Bi12SiO20 (I23)
functional: r2SCAN
largest shear thickness coupling k2: 18.1 %
largest clamped film e31f: 1.96 C/m²
largest harvesting figure: 9.5 GPa

Cu3TeS3Cl (R3m)
functional: r2SCAN
largest shear thickness coupling k2: 1.4 %
largest clamped film e31f: 0.20 C/m²
largest harvesting figure: 0.37 GPa